{"compound": "AgKTe", "space_group": "#187", "method": "rSCAN", "volume of the conventional unit cell [Å³]": 97.25, "number of formula units Z": 1}
{"compound": "Nb2S5", "space_group": "#25", "method": "MACE-MPA-0 (machine-learned potential)", "volume of the conventional unit cell [Å³]": 321.1, "number of formula units Z": 2, "volume per atom [Å³]": 22.94}